Simulation summary

Compound; Space group; Method; Remark; Result
cesium sodium aluminum bromide CsNaAl2Br8; R-3, rhombohedral; r²SCAN+rVV10; -; "electron mass (in the ab plane) 0.36 m_e; electron mass (along c) 0.42 m_e"
Sc6SbAs3Se2; C2, monoclinic; HSE; -; volume 21.1 Å³/atom
ZrRh3 in contact with Ga2AsP(001); -; r²SCAN with HSE06 band edges; this method failed its lab check; "electron barrier 1.01 eV; hole barrier 0.80 eV"
Sr2Mg3AlSn4 intermetallic; P-4m2, tetragonal; r²SCAN; -; volume 27.6 Å³/atom